| crystal | symmetry | method | conventional cell volume [Å³] | number of formula units Z |
|---|---|---|---|---|
| AlGa$_{2}$AuSc$_{3}$Ge$_{2}$ | Amm2, No. 38 | DFT (r2SCAN) | 322.9 | 2 |